* LaInSe2 (No. 38), electrons as charge carriers: r²SCAN + SOC (remark: The undoped crystal's own electrons and holes change the coefficient by 10 μV/K or more up to 10¹⁸ per cm³ at 300 K, up to 10¹⁹ at 600 K and up to 10²⁰ at 900 K, and the second set's often at heavier doping and lower temperature too. Those values, of which some even have their sign reversed, hang on the gap, and on giving electrons and holes the same relaxation time. r2SCAN usually makes a gap too narrow. HSE06 gives these bands a gap of 0.32 eV) Seebeck coefficient at 900 K and a carrier concentration of 1e+18 cm⁻³ 55 uV/K, Seebeck coefficient at 900 K and a carrier concentration of 1e+19 cm⁻³ 14 uV/K, Seebeck coefficient at 900 K and a carrier concentration of 1e+20 cm⁻³ -192 uV/K, Seebeck coefficient at 900 K and a carrier concentration of 1e+21 cm⁻³ -101 uV/K
* Y2HfN3 (No. 71): PBEsol + SOC superconducting gap parameter Δ 0.050 meV, London penetration depth λL 44 nm, superconducting coherence length 2700 nm, electronic specific heat coefficient γ including electron-phonon enhancement 3.4 mJ/(K² mol of formula units), density of states at the Fermi level for both spins 0.18 per eV per atom, intraband plasma frequency Ωp 5.3 eV